Calculated properties

Crystal; Space group; Theory; ΔE vs. I4mm order [meV atom⁻¹]
Nb3MoAl4; Pmm2; SevenNet-0 (machine-learned potential); 0.926